With r2SCAN meta-GGA, we obtain for Mn2NiPtSb2 in R3m a site-projected magnetic moment of Ni of 0.21 Bohr magnetons and a site-projected magnetic moment of Pt of 0.07 Bohr magnetons. With r2SCAN+rVV10, we obtain for Na3CeNp2Se6 in C2/m a site-projected magnetic moment of Ce of 1.05 Bohr magnetons and a site-projected magnetic moment of Np of 3.73 Bohr magnetons. Calculations on Li2AcNpF8 in I-4 with r2SCAN+U yield a site-projected magnetic moment of Np of 3.50 Bohr magnetons. With r2SCAN meta-GGA, we obtain for Ba2AlSi in P2_1/m a site-projected magnetic moment of Al of 0.09 Bohr magnetons. Calculations on Fr2KGdF6 in P-1 with r2SCAN meta-GGA yield a site-projected magnetic moment of Gd of 6.83 Bohr magnetons. With r2SCAN+rVV10, we obtain for RaUAs2 in R-3m a site-projected magnetic moment of U of 2.10 Bohr magnetons and a site-projected magnetic moment of As of -0.11 Bohr magnetons. Calculations on Ni3Ir2 in R-3m with r2SCAN meta-GGA yield a site-projected magnetic moment of Ir of 0.47 Bohr magnetons. Calculations on Hf3Fe2Ir in P4/mmm with r2SCAN meta-GGA yield a site-projected magnetic moment of Fe of 1.33 Bohr magnetons. Calculations on Na3TcBr8 in C222 with r2SCAN+rVV10 yield a site-projected magnetic moment of Tc of 2.12 Bohr magnetons. Calculations on huntite-type YbAl3(BO3)4 with r2SCAN meta-GGA yield a site-projected magnetic moment of Yb of 0.94 Bohr magnetons. Calculations on Y2NiSn2 in C2/m with r2SCAN meta-GGA yield a site-projected magnetic moment of Ni of 0.04 Bohr magnetons. Calculations on ZrTiCo2 in P4/mmm with r2SCAN meta-GGA yield a site-projected magnetic moment of Zr of -0.14 Bohr magnetons, a site-projected magnetic moment of Ti of -0.34 Bohr magnetons and a site-projected magnetic moment of Co of 1.45 Bohr magnetons. Calculations on TaNiRh2 in P4/mmm with r2SCAN meta-GGA yield a site-projected magnetic moment of Ta of -0.08 Bohr magnetons, a site-projected magnetic moment of Ni of 0.48 Bohr magnetons and a site-projected magnetic moment of Rh of 0.20 Bohr magnetons. Calculations on K2SrUTe4 in P2/m with r2SCAN+rVV10 yield a site-projected magnetic moment of U of 2.17 Bohr magnetons. Calculations on Rb2Y2PaSe6 in C2/m with r2SCAN+rVV10 yield a site-projected magnetic moment of Pa of 0.97 Bohr magnetons. Calculations on La2Sc3Rh2 in C2/m with r2SCAN meta-GGA yield a site-projected magnetic moment of La of 0.04 Bohr magnetons. Calculations on Cs2Cd2F7 in C2/m with r2SCAN meta-GGA yield a site-projected magnetic moment of Cd of 0.11 Bohr magnetons. Calculations on Co3Ga in Fm-3m with r2SCAN meta-GGA yield a site-projected magnetic moment of Ga of -0.03 Bohr magnetons. With r2SCAN+rVV10, we obtain for C20H16MnN6O10 in P-1 a site-projected magnetic moment of Mn of 4.20 Bohr magnetons. With r2SCAN meta-GGA, we obtain for La2Ni9Ga in Cmmm a site-projected magnetic moment of La of -0.04 Bohr magnetons. Calculations on Fe2CoRhP2 in Pmc2_1 with r2SCAN meta-GGA yield a site-projected magnetic moment of Co of 0.46 Bohr magnetons and a site-projected magnetic moment of Rh of 0.13 Bohr magnetons. Calculations on AuPu(PO4)2 in C2/m with r2SCAN meta-GGA yield a site-projected magnetic moment of Au of -0.29 Bohr magnetons and a site-projected magnetic moment of Pu of 3.51 Bohr magnetons. Calculations on Sr4Ag in Pm-3m with r2SCAN meta-GGA yield a site-projected magnetic moment of Ag of -0.04 Bohr magnetons. Calculations on Ra2CmRuO6 in Fm-3m with r2SCAN meta-GGA yield a site-projected magnetic moment of curium of 6.22 Bohr magnetons, a site-projected magnetic moment of Ru of -1.53 Bohr magnetons and a site-projected magnetic moment of O of -0.11 Bohr magnetons. Calculations on Rb2MoF6 in P-3m1 with r2SCAN+U yield a site-projected magnetic moment of Mo of 1.11 Bohr magnetons and a site-projected magnetic moment of F of 0.03 Bohr magnetons. With r2SCAN meta-GGA, we obtain for YHfCu2Ga2 in P-6m2 a site-projected magnetic moment of Y of 0.14 Bohr magnetons, a site-projected magnetic moment of Hf of 0.13 Bohr magnetons and a site-projected magnetic moment of Cu of 0.03 Bohr magnetons. With r2SCAN meta-GGA, we obtain for Ca2CrH6 in Fm-3m a site-projected magnetic moment of Cr of 1.40 Bohr magnetons.